compound  space group  method  result
TiNbIn  P6_3/mmc  DFT (r2SCAN)  interband imaginary permittivity ε″ at 0.5 eV 60; interband imaginary permittivity ε″ at 0.75 eV 33; interband imaginary permittivity ε″ at 1 eV 37; interband imaginary permittivity ε″ at 1.25 eV 29; interband imaginary permittivity ε″ at 1.5 eV 26; interband imaginary permittivity ε″ at 2 eV 25
BaPtAl2  R-3m  DFT (r2SCAN)  interband imaginary permittivity ε″ at 3 eV 4.3; interband imaginary permittivity ε″ at 5 eV 6.5
perovskite-type CeRh3B  -  DFT (r2SCAN)  interband imaginary permittivity ε″ at 0.5 eV 29; interband imaginary permittivity ε″ at 0.75 eV 28; interband imaginary permittivity ε″ at 1 eV 18; interband imaginary permittivity ε″ at 1.25 eV 18; interband imaginary permittivity ε″ at 1.5 eV 21; interband imaginary permittivity ε″ at 2 eV 32
Zr2NbB6  P6/mmm  DFT (r2SCAN)  interband imaginary permittivity ε″ at 3 eV 14; interband imaginary permittivity ε″ at 5 eV 9.5
ScZr4In5  P4/mmm  DFT (r2SCAN)  interband imaginary permittivity ε″ at 3 eV 16; interband imaginary permittivity ε″ at 5 eV 13
Y3Ag4Sn2Si2  Immm  DFT (r2SCAN)  interband imaginary permittivity ε″ at 3 eV 16; interband imaginary permittivity ε″ at 5 eV 7.2
Mg2IrGa6  P-3m1  DFT (r2SCAN)  interband imaginary permittivity ε″ at 0.5 eV 60; interband imaginary permittivity ε″ at 0.75 eV 55; interband imaginary permittivity ε″ at 1 eV 46; interband imaginary permittivity ε″ at 1.25 eV 41; interband imaginary permittivity ε″ at 1.5 eV 44; interband imaginary permittivity ε″ at 2 eV 23
SrCaSi4  P-3m1  DFT (r2SCAN)  interband imaginary permittivity ε″ at 0.5 eV 0.33; interband imaginary permittivity ε″ at 0.75 eV 2.7; interband imaginary permittivity ε″ at 1 eV 4.1; interband imaginary permittivity ε″ at 1.25 eV 5.4; interband imaginary permittivity ε″ at 1.5 eV 7.4; interband imaginary permittivity ε″ at 2 eV 13